Simulation summary

[DFT (LDA)] Fe2Pt in C2/m: conventional cell volume = 147.7 Å³, number of formula units Z = 4
[DFT-PBEsol] TaNbN in P21/m: unit-cell volume (Z = 2) = 79.86 Å³
[DFT-HSE06] rhombohedral Pd₃Sb₂Sn₃ in R3̄m: unit cell volume (hexagonal axes) = 518.2 Å³, number of atoms in the cell = 24
[DFT-HSE06] monoclinic CdPt₂Si₂ (cadmium platinum silicide) in C2/m: unit cell volume = 168.3 Å³, number of atoms in the cell = 10
[optB88-vdW] cubic Ba₂SrWO₆ (barium strontium tungsten oxide) in Fm3̄m: volume of the unit cell = 650.6 Å³, number of atoms in the cell = 40
[DFT-PBE] InAl3O6 in Cm: volume of the conventional unit cell = 214.0 Å³, number of atoms in the cell = 20
[vdW-DF-cx] tetragonal intermetallic MnFeCo in I4mm (remark: doubtful): volume of the conventional unit cell = 61.73 Å³, number of formula units Z = 2
[DFT-PBEsol] orthorhombic intermetallic PtAl in Pmmn: unit-cell volume (4 atoms) = 58.89 Å³, volume per atom = 14.72 Å³